First-principles data

| Compound | Symmetry | Case | measured | Functional | Remark | Result |
|---|---|---|---|---|---|---|
| TcI<sub>3</sub> | Pmmn, #59 | scheme: MBD-FI, parts: chains | - | HSE06+TS (on r2SCAN+rVV10's structures) | - | inter-chain binding energy per unit length in HSE06 with the TS-vdW correction 211 meV/Å |
| PdPt4Cu | P4/mmm | - | - | DFT (r2SCAN) | - | perceptual lightness L* 88; color coordinate a* 0.00; color parameter b* 5; chroma C* 5 |
| Nb2NiRuSn2 | I-42d | self-trapped hole | - | DFT (r2SCAN) | no self-trapped carrier was found | E<sub>ST</sub> 0.00 eV |
| MgBiO<sub>3</sub> (11-20) | R-3, #148 | 11.1 Å thin film | - | HISS+SOC | - | surface ionization potential (IP) 7.04 eV |
| Ta2Nb5V | I4/mmm | - | - | DFT (r2SCAN) | - | density of states at the Fermi energy 1.26 per eV per atom |
| Ga<sub>2</sub>SiSe | I-42d, #122 | - | - | DFT (r2SCAN) | - | cell volume per atom 23.1 A^3/atom |
| wurtzite ZnO | P63mc | Ga on Zn's site next to Sn on Zn's site | - | DFT (r2SCAN) | - | pairing energy (energy cost of separating the pair) for (Ga<sub>Zn</sub>–Sn<sub>Zn</sub>)<sup>3+</sup> from Ga<sub>Zn</sub><sup>+</sup> + Sn<sub>Zn</sub><sup>2+</sup> -0.82 eV |
| TlIn<sub>3</sub>S<sub>5</sub> (100) | C2/m, #12 | outermost layer TlS, subsurface In | - | DFT (r2SCAN) | - | unoccupied surface-state position below the conduction band edge 0.28 eV; mean in-plane tensile surface stress 0.1 N/m |
| Ag<sub>2</sub>B<sub>2</sub>Te<sub>2</sub>SSe | C2, #5 | - | - | hybrid DFT (HSE06) | - | cell volume per atom 20.6 A^3/atom |
| Mg<sub>2</sub>MnIn<sub>3</sub>S<sub>8</sub> | C2/m, #12 | - | - | hybrid DFT (HSE06) | - | theoretical smallest valence-to-conduction band separation at the same k-point 0.88 eV |
| Ag<sub>3</sub>PO<sub>4</sub> | C2/c, #15 | - | Ag3PO4 (cubic, P-43n): density 6.37 g/cm³ (298 K) | DFT (r2SCAN) | - | modulus of rigidity (G) 12.9 GPa; elastic modulus (E) 36.9 GPa; Poisson's ratio σ 0.43; mass density 6.28 g cm⁻³; bulk modulus 78.7 GPa; universal anisotropy index A^U 1.4 |
| CuAlZrS<sub>4</sub> | Imma, #74 | - | - | r2SCAN + SOC | The undoped crystal's own electrons and holes change the coefficient by 10 μV/K or more up to 10¹⁸ per cm³ at 300 K, up to 10¹⁹ at 600 K and up to 10²⁰ at 900 K, and the second set's often at heavier doping and lower temperature too. Those values, of which some even have their sign reversed, hang on the gap, and on giving electrons and holes the same relaxation time. r2SCAN usually makes a gap too narrow. HSE06 gives these bands a gap of 0.86 eV | Seebeck coefficient along a at zero doping and T = 300 K -245 uV/K; Seebeck coefficient along a at zero doping and T = 600 K -119 uV/K; Seebeck coefficient along a at zero doping and T = 900 K -95 uV/K; thermopower S (undoped, b direction, 300 K) -102 uV/K; thermopower S (undoped, b direction, 600 K) -27 uV/K; thermopower S (undoped, b direction, 900 K) -31 uV/K |